Ni migration by the interstitial mechanism in ZnS (zinc-blende, charge 0) was studied in RPA+ on HSE06's orbitals (remark: this method missed its lab check), where its 3D migration barrier equals 0.73 eV.
SrHoSi4N7 [P63mc] was studied in r2SCAN, where its density-of-states mass of conduction electrons equals 0.48 m₀, its effective density of states at the conduction band edge at 300 K equals 8.3e+18 cm⁻³, its energy separation to the next conduction band equals 0.15 eV, its m$_h$ equals 1.9 m₀, its m*$_{DOS}$,h equals 5.1 m₀ and its N$_v$ at 300 K equals 2.9e+20 cm⁻³.
monoclinic ZrPd$_2$Pt$_8$ [C2/m, no. 12] was studied in r2SCAN, where its volume-normalised absorption cross-section of a small spherical particle in water over 400–700 nm equals 13 μm²/μm³ and its volume-normalised absorption cross-section of a small spherical particle in water over 700–1350 nm equals 2.6 μm²/μm³.
CuSc6S5 [C2/m] was studied in r2SCAN, where its real part of the dielectric function at 633 nm equals -6.8 and its imaginary part of the dielectric constant at a wavelength of 633 nm equals 9.7.
La2Pd2Al3 [C2/m] was studied in r2SCAN (remark: metallic, and in good metals electrons carry most of the heat), where its K/G equals 2.39, its longitudinal wave speed c$_L$ equals 4.55 km s⁻¹, its transverse wave speed c$_T$ equals 2.36 km s⁻¹, its mean sound velocity v$_m$ equals 2.64 km s⁻¹, its Debye temp. equals 282 K and its minimum lattice contribution to the thermal conductivity equals 0.66 W/m·K.
Within HSE06, rhombohedral CsBO$_2$ [R$\bar{3}$c, no. 167] is found to have an electronic contribution to the dielectric constant of 2.43, a real part of the refractive index of 1.56, a refractive index anisotropy (Δn) of 0.088, a below-bandgap Fresnel reflectance of 0.048 and an electronic polarizability of 5.83 Å³ per formula unit.
Within r2SCAN, orthorhombic ordered Sr$_{0.5}$Ca$_{0.5}$HfO$_3$ [Pmc2$_1$, no. 26] (remark: signs depend on the cell's orientation) is found to have a 51 component of the linear electro-optic tensor r of 0.86 pm/V, a 13 component of the linear electro-optic tensor r of 0.34 pm/V, a 42 component of the linear electro-optic tensor r of 0.29 pm/V, a 23 component of the linear electro-optic tensor r of 0.28 pm/V and a 33 component of the linear electro-optic tensor r of 0.25 pm/V.
Within r²SCAN+rVV10 with HSE06 band edges, Ag vacancy in Ag2HgSnTe2S2 [C2] (in the growth that favours it most) is found to have a defect formation enthalpy with the Fermi energy at midgap of 0.40 eV.
Within r²SCAN+SOC, electrons in Ba2SrF6 [Immm] is found to have a peak τ-scaled power factor σS²/τ at 300 K of 3.4 ×10¹⁰ W/(m K² s), a peak τ-scaled power factor σS²/τ at 600 K of 11 ×10¹⁰ W/(m K² s) and a peak τ-scaled power factor σS²/τ at 900 K of 21 ×10¹⁰ W/(m K² s).
cubic Sr$_2$HoReO$_6$ [Fm$\bar{3}$m, no. 225] was studied in r2SCAN (remark: 4f levels left out), where its net magnetic moment excluding 4f moments equals 2 μB per formula unit, its μ₀M (excl. 4f moments) equals 0.17 T and its percentage spin polarisation at E$_F$ without 4f moments equals 100.
Within PET-MAD-S 1.6 (machine-learned potential), Ta2WTi3 [Amm2] is found to have a Voigt–Reuss–Hill shear modulus of 40.17 GPa, a VRH Young's modulus of 109.7 GPa, a Poisson's ratio from the Hill-averaged bulk and shear moduli of 0.365, a polycrystalline longitudinal sound velocity of 4.140 km s⁻¹, a transverse sound velocity v$_t$ of the polycrystalline aggregate of 1.907 km s⁻¹ and a θ$_D$^el of 247.5 K.
orthorhombic Y$_3$TaB$_7$ [Cmcm, no. 63] was studied in r2SCAN, where its bulk modulus B equals 169 GPa.